{"formula": "vertical BiOI/GaGeTe heterostructure of monolayers", "xc": "r²SCAN+rVV10 with HSE06 band edges", "remark": "this method failed a lab check: barrier for holes", "VBM of GaGeTe relative to BiOI [eV]": 1.587}
{"formula": "vertical WTeSe/WSi2N4 heterostructure of monolayers", "xc": "r²SCAN+rVV10 with HSE06 band edges", "remark": "this method failed a lab check: barrier for holes", "VBM of WSi2N4 relative to WTeSe [eV]": -0.272}